Calculated properties

1. AcI2F (R3m, #160): r2SCAN shifted to the HSE06 gap + spin-orbit coupling n(0) 2.00, high-frequency dielectric constant ε_∞ 4.01, refractive index at a wavelength of 589 nm 2.06, long-wavelength Δn 0.055, birefringence value (Δn) at λ = 589 nm 0.061, Abbe coefficient 24
2. Ruddlesden-Popper strontium orthostannate (I4/mmm, #139), neutral missing O atom, 4c position, (x, y, z) = (0, 0.5, 0), oxygen-rich environment: DFT (r2SCAN) ΔE_f 4.65 eV
3. Co3Zn (P4/mmm, #123): DFT (r2SCAN) bulk modulus B 178 GPa
4. YIrF6 (R-3, #148): DFT (r2SCAN) 11 component of the elastic stiffness tensor in Voigt notation 29.0 GPa, 12 component of the elastic stiffness tensor in Voigt notation -2.7 GPa, 13 component of the elastic stiffness tensor in Voigt notation 18.8 GPa, 33 component of the elastic stiffness tensor in Voigt notation 54.1 GPa, 44 component of the elastic stiffness tensor in Voigt notation 31.7 GPa, 14 component of the elastic stiffness tensor in Voigt notation -14.3 GPa
5. BaCa2Ag9 (R-3m, #166): DFT (r2SCAN) formation energy per atom -0.22 eV atom⁻¹
6. Mg2BeSi3P6 (I-42d): DFT (r2SCAN) formation energy per atom -0.45 eV atom⁻¹
7. Pr2O2Te (praseodymium oxytelluride) (I4/mmm, #139), missing Te atom: r2SCAN with HSE06 band edges (remark: further charges may be stable) number of unpaired electrons in the +2 charge state 0.00, number of unpaired electrons in the +1 charge state 1, number of unpaired electrons in the 0 charge state 0.00
8. TiTaMn4 (F-43m, #216): DFT (PBEsol) magnetization M 0.34 μ_B/atom
9. K2CuAs (Cmcm, #63): r2SCAN+rVV10 (remark: without LO-TO splitting) highest Γ-point phonon frequency 283 cm^-1
10. PbCo2F6 (P-31m, #162): r2SCAN+rVV10 (remark: doubtful: it includes the strain energy of another functional's geometry) formation energy per atom -2.39 eV atom⁻¹
11. C13H8CuF3N2Se (C2/m, #12): r2SCAN+rVV10 principal EFG component V_zz at the N site -7.18 ×10²¹ V/m², asymmetry parameter of the electric field gradient at N 0.15, N quadrupolar coupling magnitude 3.55 MHz, maximum nitrogen nuclear quadrupole resonance (NQR) frequency 2.79 MHz, principal EFG component V_zz at the Cu site 2.91 ×10²¹ V/m², asymmetry parameter of the electric field gradient at Cu 0.20
12. VFeCoBe (F-43m): DFT (r2SCAN) average QTAIM charge of V 1.02 e, average QTAIM charge of Fe -1.10 e, average QTAIM charge of Co -1.43 e, average QTAIM charge of Be 1.51 e
13. Hf3TaSe8 (P-3m1), neutral Hf interstitial, 36-atom cell, from the pure elements: SOGGA11 (remark: doubtful: it includes the strain energy of another functional's geometry) ΔE_f -1.45 eV
14. C12H22N6O10 (P-1, #2): r2SCAN+rVV10 44 component of the elastic stiffness tensor in Voigt notation 3.7 GPa, 55 component of the elastic stiffness tensor in Voigt notation 8.5 GPa, 66 component of the elastic stiffness tensor in Voigt notation 7.7 GPa, 14 component of the elastic stiffness tensor in Voigt notation 3.2 GPa, 15 component of the elastic stiffness tensor in Voigt notation 5.7 GPa, 16 component of the elastic stiffness tensor in Voigt notation 8.9 GPa
15. MnFeP2 (Pmc21, #26): DFT (r2SCAN) elastic shear modulus 128 GPa, modulus of elasticity in tension 298 GPa, Poisson's ratio σ 0.16, calculated density 6.06 g/cc, bulk modulus of elasticity 146 GPa, universal anisotropy 0.21
16. In (101)/LaRh (010) interface: r2SCAN+rVV10 work of interfacial separation 1.86 J m-2, shortest nearest-neighbor distance across the interface 2.70 angstrom, contact potential difference Φ(In) − Φ(LaRh) 1.14 eV
17. Sr3FeRhO6 (R-3c, #167): hybrid DFT (HSE06) computed band gap E_g 2.73 eV
18. RbNaScCl5 (C2/c): r2SCAN+rVV10 average QTAIM charge of Rb 0.88 e, average QTAIM charge of Na 0.88 e, average QTAIM charge of Sc 2.03 e, average QTAIM charge of Cl -0.76 e
19. Fe4Pt (I4/m): DFT (r2SCAN) principal EFG component V_zz at the Fe site 2.41 ×10²¹ V/m²
20. YTe2 (P4/nmm, #129): r2SCAN+rVV10 4d-projected electron count per Y site in the occupied bands 1.9, 5s-projected electron count per Te site in the occupied bands 1.8, occupied Te 5s band center relative to the Fermi level -11.72 eV, 5p-projected electron count per Te site in the occupied bands 4.4, occupied Te 5p band center relative to the Fermi level -3.40 eV
21. Mg8PdPt2 (C2/m, #12): DFT (r2SCAN) volume per atom 18.5 Å3/atom
22. Mg4HgS5 (I4/m, #87): DFT (r2SCAN) bulk modulus B 79 GPa
23. a-O0.6Zn0.2Sn0.2: r2SCAN+rVV10 (remark: a learned potential made the glass) 300 K min. thermal conductivity (Cahill-Pohl) 0.99 W/m·K, Cahill-Pohl lower limit to the thermal conductivity at high T 1.1 W/m·K, v_L 5.29 km/s, shear wave velocity 2.70 km/s
24. RaPb2P2 (R-3m): r2SCAN+rVV10 energy above the convex hull 0.0 meV/atom, crystal binding energy relative to isolated atoms 3.55 eV atom⁻¹, calculated density 7.55 g/cc, SOC-corrected formation energy -0.514 eV atom⁻¹
25. α-magnesium sesquicarbide, (0 0 1) surface plane: DFT (r2SCAN) surface energy per unit area 1.15 J m-2
26. TiBr2 (titanium dibromide) (P-3m1, #164): r2SCAN + spin-orbit coupling Ti orbital moment for magnetization along the a axis -0.020 μB
27. NbCoPd (Cmcm, #63): DFT (r2SCAN) density of states at the Fermi level 0.56 per eV per atom
28. Y2ScIrIn3Sn2 (Amm2): r2SCAN+D3(BJ) near-Fermi-level density of states (DOS, window half-width ≈ 0.2 eV) 0.264 states/eV per atom
29. Ba5Sr2Ca5 (C2/m, #12), substitutional Sc impurity at the Sr site, 1 in every 6 substituted: AM05 near-Fermi-level density of states (DOS, window half-width ≈ 0.4 eV) 1.301 states/eV per atom
30. CsHgAs3O6 (R3, #146): DFT (r2SCAN) calculated density 4.920 g/cc, average nearest-neighbor distance ⟨d_NN⟩ 1.905 angstrom, unit-cell edge length a 9.801 angstrom, lattice parameter c 7.964 angstrom, Hg-site bond length averaged over the 3 nearest neighbours 2.420 angstrom
31. monoclinic HfZrO4 (001) [ferroelectric hafnia (100)]/orthorhombic BiVO4 (010): r2SCAN+rVV10 with HSE06 band edges hole barrier from HfZrO4 into BiVO4 -0.21 eV, electron barrier from BiVO4 into HfZrO4 1.96 eV
32. P-3m1 PtSe2(0001) on P-4m2 AlInAs2(100) [zincblende (110)]: r2SCAN+rVV10 shortest nearest-neighbor distance across the interface 3.21 angstrom, interface dipole 0.180 eV